Calculated properties

Calculations on triclinic CaAl2Si6O16 in P1 with r2SCAN shifted to the HSE06 gap yield a direct-transition absorption onset at α = 1 × 10⁴ cm⁻¹ of 7.56 eV, a calculated optical absorption onset relative to Eg of 1.16 eV, a direct-transition absorption onset at α = 10 × 10⁴ cm⁻¹ of 8.67 eV, a direct contribution to the absorption coefficient at 589 nm of 0.00 per μm and an ideal solar cell efficiency for a 0.5 μm thick absorber with direct absorption only of 0.0 %.
With r²SCAN, we obtain for rhombohedral copper germanate in R-3 a copper phonon band centre of 220 1/cm, a germanium phonon band centre of 297 1/cm and an oxygen phonon band centre of 482 1/cm.
Calculations on BeTe in F-43m (carriers: holes) with PBEsol, with the gap widened to HSE06's yield a high-frequency dielectric constant with the band gap corrected to the HSE06 value of 6.9 and a static dielectric constant ε0 with a scissor correction to the HSE06 gap of 7.7.
With r²SCAN, we obtain for Mg4ZnS2Se3 in Imm2 (+0.75% biaxial strain in the (001) plane) a lowest optical phonon frequency at Γ (imaginary shown as negative) of 54.52 1/cm, an average high-frequency dielectric constant of 4.390 and a static refractive index n(0) averaged over directions of 2.095.
With r²SCAN, we obtain for monoclinic Y3Si3O10F in P2_1/c an ε∞ of 3.07, an ε0 − ε∞ of 6.55, an index of refraction (n) of 1.75, a birefringence of 0.036, a reflectance in the transparent region below the gap of 0.075 and an electronic part of the polarisability (αel) of 20.6 Å³ per formula unit.
With r²SCAN, we obtain for rhombohedral ScAlCO in R-3m a shear modulus of 130 GPa and a Young's modulus of 316 GPa.
With r²SCAN, we obtain for cubic Ti6Al2O in Fm-3m a calculated energy band gap of 0.00 eV.
Calculations on rhombohedral PaHSe2 in R3m with r2SCAN+rVV10 yield an electron density-of-states effective mass of 10 m_e, an effective density of states at the conduction band edge at 300 K of 8.4e+20 per cm³, an energy separation between the two lowest conduction bands of 0.25 eV, a hole eff. mass of 1.2 m_e, a hole DOS effective mass of 4.4 m_e and a NV (300 K) of 2.3e+20 per cm³.
With r2SCAN+rVV10, we obtain for rhombohedral ordered YTe0.5Se0.125S0.375 in R-3m a Vzz at the Se nucleus of -2.24 ×10²¹ V/m², a Se-site field-gradient asymmetry parameter of 0.00, a Vzz at the S nucleus of -0.68 ×10²¹ V/m², a S-site field-gradient asymmetry parameter of 0.48, a magnitude of CQ(S) of 1.14 MHz and a highest pure quadrupole resonance frequency of sulfur of 0.590 MHz.
Calculations on orthorhombic MgInVS4 in Imma with r²SCAN yield a mean net atomic charge of Mg from Bader analysis of 1.68 e, a mean net atomic charge of In from Bader analysis of 1.47 e, a mean net atomic charge of V from Bader analysis of 1.60 e and a mean net atomic charge of S from Bader analysis of -1.19 e.
With r²SCAN, we obtain for MnNi6Al5 in Cmmm a density of states at the Fermi level of 0.43 per eV per atom.
Calculations on BaMg2BiSb in P3m1 (carriers: electrons) with PBEsol, with HSE06's band energies yield a percentage of n-type resistivity due to acoustic-phonon scattering, rounded to the nearest 5% of 10 % and a DOS effective mass m*d of electrons with HSE06 band energies of 1.23 m_e.